Computed values

TaV3O10 (space group P1, triclinic) was studied in hybrid DFT (HSE06), where its unit cell volume equals 151.4 Å³ and its number of formula units Z equals 1.
Within r²SCAN+rVV10, RbNbOCl4 (space group C2, monoclinic) is found to have a volume of the conventional unit cell (Z = 2) of 343.1 Å³.
V4N (space group Pm-3m, cubic) was studied in MS-PBEl, where its unit cell volume equals 60.24 Å³, its number of formula units Z equals 1 and its volume per atom equals 12.05 Å³.
Within DFT (PBEsol), NiNbO4 (space group C2/m, monoclinic) is found to have a volume of the conventional unit cell of 284.4 Å³, a number of formula units Z of 4 and a volume per atom of 11.85 Å³.
Within DFT (PBEsol), HfNbN (space group P4/mmm, tetragonal) is found to have a volume of the conventional unit cell of 122.5 Å³ and a number of atoms in the cell of 9.
CaCu2AsSb (space group P3m1, trigonal) was studied in DFT (r2SCAN), where its unit-cell volume equals 105.9 Å³, its number of formula units Z equals 1 and its volume per atom equals 21.19 Å³.
Within Stillinger-Weber (force field), Cd2HgZnSe2S2 (space group Pmm2, orthorhombic) is found to have a unit cell volume of 200.1 Å³, a number of atoms in the cell of 8 and a volume per atom of 25.01 Å³.
Within DFT (r2SCAN), La2Pt2Sn (space group Immm, orthorhombic) is found to have a cell volume V of 243.6 Å³, a number of atoms in the cell of 10 and a volume per atom of 24.36 Å³.